[r²SCAN] tetragonal La₂Ni₃RhGa₄ (P4̄m2): energy above hull = 13 meV/atom, cohesive energy = 4.51 eV/atom, states at Fermi level = 0.62 per eV per atom, unenhanced Sommerfeld coefficient = 14.7 mJ/(mol K²), density = 7.88 g/cm³
[r²SCAN] tetragonal HfNb₂Mn₃ (P4/mmm): energy above hull = 123 meV/atom, cohesive energy = 4.81 eV/atom, states at Fermi level = 0.63 per eV per atom, unenhanced Sommerfeld coefficient = 8.88 mJ/(mol K²), density = 10.04 g/cm³, formation energy with spin-orbit coupling = 0.007 eV/atom
[r²SCAN] tetragonal Ti₂TaRu₅B₂ (P4/mbm): energy above hull = 40 meV/atom, cohesive energy = 6.75 eV/atom, states at Fermi level = 0.38 per eV per atom, unenhanced Sommerfeld coefficient = 8.9 mJ/(mol K²), density = 10.26 g/cm³, formation energy with spin-orbit coupling = -0.637 eV/atom
[r²SCAN] tetragonal VCo₃Pt₁₂ (P4/mmm): energy above hull = 4 meV/atom, cohesive energy = 5.67 eV/atom, states at Fermi level = 0.91 per eV per atom, unenhanced Sommerfeld coefficient = 34.2 mJ/(mol K²), density = 18.31 g/cm³, formation energy with spin-orbit coupling = -0.220 eV/atom
[PBEsol+DMFT] monoclinic Co₂Pt₅Ni₃ (C2/m): electronic heat capacity coefficient γ = 109.9 mJ/(mol K²)
[r²SCAN] HfTiPd4 (C2/m): energy above hull = 52 meV/atom, cohesive energy = 5.29 eV/atom, states at Fermi level = 0.50 per eV per atom, unenhanced Sommerfeld coefficient = 7.08 mJ/(mol K²), density = 11.27 g/cm³, formation energy with spin-orbit coupling = -0.720 eV/atom
[r²SCAN] Ca3AgZn8 (R3m): energy above hull = 59 meV/atom, cohesive energy = 1.97 eV/atom, states at Fermi level = 0.37 per eV per atom, unenhanced Sommerfeld coefficient = 10.6 mJ/(mol K²), density = 5.67 g/cm³
[PBEsol+DMFT] rhombohedral Rh₃Co₄ (R3̄m): electronic heat capacity coefficient γ = 83.02 mJ/(mol K²)
[r²SCAN] monoclinic VMoRh₃ (C2/c): energy above hull = 75 meV/atom, cohesive energy = 5.59 eV/atom, states at Fermi level = 0.94 per eV per atom, unenhanced Sommerfeld coefficient = 11.10 mJ/(mol K²), density = 10.83 g/cm³
[r²SCAN] orthorhombic RhAsS (Pca2₁): isochoric heat capacity (50 K) = 8.1 J/(mol K), isochoric heat capacity (100 K) = 30.9 J/(mol K), isochoric heat capacity (200 K) = 57.0 J/(mol K), isochoric heat capacity (298 K) = 65.7 J/(mol K), isochoric heat capacity (600 K) = 72.3 J/(mol K), isochoric heat capacity (1000 K) = 73.8 J/(mol K)
[r²SCAN] AgScSe2 (P212121): vibrational entropy (50 K) = 28.4 J/(mol K), vibrational entropy (100 K) = 68.4 J/(mol K), vibrational entropy (200 K) = 126.4 J/(mol K), vibrational entropy (298 K) = 164.0 J/(mol K), vibrational entropy (600 K) = 232.0 J/(mol K), vibrational entropy (1000 K) = 282.8 J/(mol K)
[r2SCAN+U+rVV10] O1-nickel dioxide (NiO2): vibrational entropy (100 K) = 6.0 J/(mol K), vibrational entropy (200 K) = 19.8 J/(mol K), vibrational entropy (298 K) = 35.7 J/(mol K), vibrational entropy (600 K) = 76.5 J/(mol K), vibrational entropy (1000 K) = 111.9 J/(mol K)